Computed values

When orthorhombic RbEuZnS<sub>3</sub> (space group Cmcm) is calculated with r2SCAN+rVV10, the calculated energy band gap is 0.0 eV.

When La9Co2In3 (space group P-3m1) is calculated with r²SCAN, the R at λ = 450 nm is 49 %, the R at λ = 550 nm is 54 %, the R at λ = 633 nm is 55 % and the R at λ = 650 nm is 55 %.

We ran r2SCAN+U on trigonal Ba<sub>3</sub>CoRu<sub>2</sub>O<sub>9</sub> (space group P-3m1) (600 K) and found that its cutoff frequency for 50% of the phonon heat transport is 67 cm^-1 and its cutoff frequency for 90% of the phonon heat transport is 201 cm^-1.

When monoclinic FeAl<sub>2</sub>Si<sub>2</sub> (space group C2/m) is calculated with r²SCAN, the largest atom-resolved magnetic moment is 0.93 μB, the net magnetization is 0.00 T, the absolute spin polarisation at the Fermi level is 0.00 % and the energy change from FM to the most stable non-FM ordering is -11 meV per magnetic atom.

When NbS2 (space group Cmcm) is calculated with r2SCAN+rVV10, the E above hull is 0.0 meV per atom and the calculated density is 4.44 g/cm³. As measured, NbS2 (phase not stated) has a density of 4.4 g/cm³.

We ran r2SCAN+rVV10 on Y3SbSe2 (space group P-3m1) and found that its total DOS at the Fermi energy calculated with SOC is 0.39 per eV per atom.

We ran r2SCAN+U+rVV10 on CsBiCrCl6 (space group C2) and found that its VB effective density of states at room temperature is 7.9e+20 cm⁻³, its VB1–VB2 splitting in the spin channel of the VBM is 0.83 eV and its depth of the opposite-spin valence-band top below the VBM is 1.88 eV.

When Mg on Cu's site in CuGa2AsSe2 (space group I-4m2) is calculated with r2SCAN with HSE06 band edges, the trap level E<sub>t</sub> − E<sub>v</sub> (+/0) is 0.88 eV and the trap depth E<sub>c</sub> − E<sub>t</sub> (+/0) is 0.01 eV.

When tetragonal Sc<sub>2</sub>HfAs<sub>2</sub> (space group P4/mbm) is calculated with r²SCAN, the principal component of the electric field gradient at the scandium site is 1.02 ×10²¹ V/m², the asymmetry parameter of the electric field gradient at Sc is 0.16, the magnitude of C<sub>Q</sub>(Sc) is 5.45 MHz, the highest nuclear quadrupole resonance frequency of scandium is 1.16 MHz, the principal component of the electric field gradient at the hafnium site is -9.19 ×10²¹ V/m² and the asymmetry parameter of the electric field gradient at Hf is 0.00.

We ran r²SCAN on tetragonal BaHfN<sub>2</sub> (space group P4/nmm) and found that its C11 is 175 GPa, its C12 is 125 GPa, its C13 is 74.6 GPa, its C33 is 139 GPa, its C44 is 35.9 GPa and its C66 is 110 GPa.

When tetragonal HfMn<sub>2</sub>Ga<sub>5</sub> (space group I4/mmm) (ISPIN = 1) is calculated with BEEF-vdW (remark: doubtful: it includes the strain energy of another functional's geometry), the ΔE vs. FM start is 626.5 meV per Mn atom.

When hexagonal YAuZn (space group P-62m) is calculated with r²SCAN, the ε<sub>2</sub>^inter(0.5 eV) is 71, the ε<sub>2</sub>^inter(0.75 eV) is 45, the ε<sub>2</sub>^inter(1 eV) is 34, the ε<sub>2</sub>^inter(1.25 eV) is 21, the ε<sub>2</sub>^inter(1.5 eV) is 16 and the ε<sub>2</sub>^inter(2 eV) is 18.